At the r2SCAN level, the Al2Sr3Si2 (001) surface [#71] (Sr termination above Si) shows a surface energy of 0.5 J/m2.